Calculated properties

Ga3AlN4 in Pm, no. 6, temperature: 300 by Boltzmann equation in PBEsol -> mean lattice thermal conductivity at 300 K by the Boltzmann equation in PBEsol 135.90 W/(m K), lattice thermal conductivity in its worst direction at 300 K by the Boltzmann equation in PBEsol 121.71 W/(m K), ratio of the best direction's lattice thermal conductivity to the worst's at 300 K by the Boltzmann equation in PBEsol 1.31, mean width of the phonons, as a share of their frequency, at 300 K by the Boltzmann equation in PBEsol 0.31 %, share of the lattice thermal conductivity that is tunnelling between modes at 300 K by the Boltzmann equation in PBEsol 0.06 %